First-principles data

According to r²SCAN, CuSeS in P213, No. 198 has a real part of the dielectric constant at a wavelength of 633 nm of 3.2 and an imaginary part of the dielectric constant at a wavelength of 633 nm of 1.6.
At the r2SCAN+rVV10 level, glassy SiMgOxNy (Si:Mg = 95:5, O:N = 84:16) (remark: a learned potential made the glass; the cells have voids) shows a density ρ of 2.41 g cm⁻³.
According to r2SCAN with HSE06 band edges, an Al_{Zn} center in Cu2ZnIn2S5 in Cm, No. 8 has a (+/0) charge transition level above the VBM of 1.14 eV and a (+/0) charge transition level below the CBM of 0.02 eV.
At the r2SCAN+rVV10 level, CsRbZn2Sb2 in P-3m1 shows a calculated direct gap Eg^dir of 0.91 eV and a calculated band gap including spin-orbit coupling of 0.69 eV.
At the HSE06 level, Hf3Ti2In in Cmmm (at 1.5 GPa) shows a minimum optical phonon frequency ω_min at the Γ point (imaginary modes negative) of 95.22 cm^-1.
At the r2SCAN shifted to the HSE06 gap level, Rb3Sr2PuO6 in C2/m, No. 12 shows a refractive index at 589 nm normal to the ab plane of 1.81, a real part of the refractive index for E ∥ a at 589 nm of 1.86 and an index of refraction for b-polarized light (589 nm) of 1.86.
According to r²SCAN, AgCuHgSiS4 in I-4, No. 82 has a stiffness coefficient c16 of -0.9 GPa.
At the r²SCAN level, CaPt4Sb2 in P42/mnm, No. 136 shows a formation energy from the elements of -0.57 eV per atom.
According to r2SCAN+rVV10, F-43m ZnSe(110) on I-42d ZnSiAs2(110) has a work of separation (WoS) of 1.34 J m-2, a min. cross-interface atomic distance of 2.37 Å and a dipole at the interface of -0.12 eV.
At the r2SCAN+SOC level, holes in Dy2O2(CN2) in P-3m1 shows a S at carrier concentration 1e+18 cm⁻³ and T = 300 K of 723 μV K⁻¹, a S at carrier concentration 1e+19 cm⁻³ and T = 300 K of 524 μV K⁻¹, a S at carrier concentration 1e+20 cm⁻³ and T = 300 K of 327 μV K⁻¹ and a S at carrier concentration 1e+21 cm⁻³ and T = 300 K of 138 μV K⁻¹.
According to r2SCAN+rVV10, BiGeTe3 in P21/m, No. 11 has a Vzz(Bi) of -10.9 ×10²¹ V/m², a Bi-site field-gradient asymmetry parameter of 0.64, a size of the Bi NMR quadrupolar coupling CQ of 112 MHz, a frequency of the uppermost Bi NQR line of 18.0 MHz, a Vzz(Ge) of 1.40 ×10²¹ V/m² and a Ge-site field-gradient asymmetry parameter of 0.46.
According to r²SCAN, La2Pd4GaAl3 in P-4m2, No. 115 has a size of the Ga NMR quadrupolar coupling CQ of 2.90 MHz and a frequency of the uppermost Ga NQR line of 1.45 MHz.
At the r²SCAN level, Sc2IrGe in P21/m, No. 11 shows a shear modulus of elasticity of 42.8 GPa, an elastic modulus of 114 GPa, a Poisson's ratio of 0.33, a density ρ of 8.00 g cm⁻³, a bulk modulus of 106 GPa and an elastic anisotropy (universal index) of 2.5.
At the r²SCAN level, CaGd2ThAs4 in I4/mmm, No. 139 shows an average volume per atom of 26.5 Å³/atom.
At the r²SCAN level, Bi2InTe4Cl in C2/m (remark: doubtful) shows a hole eff. mass (directional harmonic avg.) of 0.405 mₑ.
At the PBEsol level, Pd5Ag2S in I4mm, No. 107 shows a stiffness matrix element C33 of 260.0 GPa, a stiffness matrix element C44 of 37.30 GPa and a Voigt-Reuss-Hill Poisson ratio ν_VRH of 0.380.
According to r²SCAN, Ti5NbSn2 in P-4m2 has a product of resistivity and electron mean free path along the least favourable axis of 17.7 ×10⁻¹⁶ Ω m² and a degree of transport spin polarisation of 45 %.
According to HISS, K3Ag3SbAs in R3m (at 6 GPa) has a calculated VBM–CBM gap of 1.55 eV.
At the HSE06+SOC level, hole transport in Ba2Cu2S3 in C2/m, No. 12 shows a S at carrier concentration 1e+18 cm⁻³ and T = 300 K of 592 μV K⁻¹, a S at carrier concentration 1e+19 cm⁻³ and T = 300 K of 394 μV K⁻¹, a S at carrier concentration 1e+20 cm⁻³ and T = 300 K of 202 μV K⁻¹ and a S at carrier concentration 1e+21 cm⁻³ and T = 300 K of 68 μV K⁻¹.
According to r²SCAN, L12 ScAl3 has a net magnetic moment μ of 0.00 μ_B/atom.
According to r²SCAN, ZnInRhO4 in Imma, No. 74 has a calculated direct gap Eg^dir of 1.11 eV.
At the r2SCAN+SOC level, electrons in K2LiVO4 in C2/m (remark: The electrons are so heavy that they may hop rather than move in bands, which the calculation assumes) shows a max. power factor/τ (T = 300 K) of 6.9 ×10¹⁰ W/(m K² s), a max. power factor/τ (T = 600 K) of 6.6 ×10¹⁰ W/(m K² s) and a max. power factor/τ (T = 900 K) of 5.7 ×10¹⁰ W/(m K² s).
According to PBEsol, Cu4SSeTe2 in P3m1, No. 156 has an average volume per atom of 20.9 Å³/atom.
At the r2SCAN+U level, Mn3Nb6O11 in P-3m1, No. 164 shows a Vzz(Nb) of -12.5 ×10²¹ V/m², a Nb-site field-gradient asymmetry parameter of 0.14, a size of the Nb NMR quadrupolar coupling CQ of 96.9 MHz and a frequency of the uppermost Nb NQR line of 16.1 MHz.
According to r2SCAN+rVV10, glassy Hf0.57Ta0.37Zr0.06O2.185 (remark: a learned potential made the glass) has a harmonic heat capacity at 100 K of 0.122 J g⁻¹ K⁻¹, a harmonic heat capacity at 150 K of 0.179 J g⁻¹ K⁻¹, a harmonic heat capacity at 200 K of 0.224 J g⁻¹ K⁻¹, a harmonic heat capacity at 250 K of 0.258 J g⁻¹ K⁻¹, a harmonic heat capacity at 300 K of 0.284 J g⁻¹ K⁻¹ and a harmonic heat capacity at 400 K of 0.317 J g⁻¹ K⁻¹.
At the HSE06 level, the F_{O}-N_{O} associate in HfSiO4 in I41/amd, No. 141 (remark: the host may rearrange around F_O–N_O(-2); the host may rearrange around F_O(-1)) shows an E_bind ((F_{O}-N_{O}) (q = -2) formed from F_{O} (q = -1) + N_{O} (q = -1), > 0 is attractive) of -0.19 eV.
According to r²SCAN, Hf7TiO16 in P-4m2, No. 115 has a density ρ of 9.89 g cm⁻³ and a cohesive energy Ec of 7.64 eV per atom.
At the r²SCAN level, NiGa deposited on InAs(110) shows an interface energy E_int of 0.932 J m-2.
According to r²SCAN, Nb6VRu5 in Cmmm, No. 65 has a product of resistivity and electron mean free path along the least favourable axis of 20.3 ×10⁻¹⁶ Ω m².
According to r2SCAN+rVV10, 2H-MoSe2 in P63/mmc has a shear modulus of elasticity of 34.8 GPa, an elastic modulus of 84.7 GPa, a Poisson's ratio of 0.22, a density ρ of 6.81 g cm⁻³, a bulk modulus of 38.5 GPa and an elastic anisotropy (universal index) of 3.9. Experiment gives it a density of 6.9 g/cm³ and a bulk modulus of 45.7 GPa.
According to r²SCAN, Na4VO4(OH) in Pnma, No. 62 has a formation energy from the elements of -2.10 eV per atom.
According to r²SCAN, Yb2FeC4 in Ibam, No. 72 has a ⟨q_Bader⟩(Yb) of 1.63 e, a ⟨q_Bader⟩(Fe) of 0.73 e and a ⟨q_Bader⟩(C) of -1.00 e.